Formula & Space group & Functional & Result \\
\hline
intermetallic CaMgBi & No. 129 & r2SCAN+rVV10 & cell volume V (6 atoms) 170.4 Å³ \\
cesium uranium niobium oxide Cs2UNb3O12 & No. 166 & DFT (r2SCAN) & cell volume V (hexagonal axes, 54 atoms) 912.1 Å³; volume per atom 16.89 Å³ \\
intermetallic HfZrGa3Bi & No. 63 & DFT (r2SCAN) & cell volume V 476.6 Å³; number of formula units Z 4 \\
hexagonal NiMg2 & - & SevenNet-0 (machine-learned potential) & cell volume V (18 atoms) 307.4 Å³ \\